DFT results

triclinic tantalum niobium oxide (Ta₂NbO₈) (P1̄) was studied in r2SCAN, where its volume of the conventional unit cell (Z = 2) equals 292.6 Å³ and its volume per atom equals 13.30 Å³. Within PBE, cubic thorium monoselenide (Fm3̄m) is found to have a volume of the conventional unit cell (Z = 4) of 209.8 Å³. hexagonal zirconium ruthenium silicide (ZrRu₆Si₄) (P6̄m2) was studied in PBEsol, where its volume of the unit cell equals 153.8 Å³ and its number of formula units Z equals 1. Within r²SCAN+rVV10, CaCu2S2 (P-3m1) is found to have a unit-cell volume of 84.35 Å³ and a number of formula units Z of 1. Rb2P3N3 (Fmmm) was studied in PET-OMAD-S (machine-learned potential), where its cell volume equals 762.9 Å³ and its number of formula units Z equals 4. rhombohedral copper hafnium bromide (Cu₂HfBr₆) (R3̄) was studied in optB88-vdW, where its unit-cell volume (hexagonal axes) equals 730.1 Å³ and its number of formula units Z equals 3. InSc (P4/mmm) was studied in HSE06, where its cell volume V equals 44.76 Å³ and its number of formula units Z equals 1. Within LDA, trigonal scandium aluminum nitride (ScAlN₂) (P3m1) is found to have a cell volume (4 atoms) of 47.72 Å³. monoclinic Mo3 Se4 Te4 W1 (Pm) was studied in rev-vdW-DF2, where its unit cell volume (12 atoms) equals 277.9 Å³. Within PBE, hexagonal Si1 Sn1 (P6̄m2) is found to have a unit-cell volume of 111.4 Å³ and a number of formula units Z of 2. tetragonal chromium germanide (Cr₅Ge₃) (I4/mcm) was studied in MACE-MPA-0 (a learned potential that was trained on PBE), at its own relaxed structure and not DFT's, where its volume of the conventional unit cell equals 414.7 Å³ and its number of formula units Z equals 4. cubic intermetallic Ag₃Ga (Pm3̄m) was studied in WC, where its volume of the unit cell (4 atoms) equals 67.13 Å³.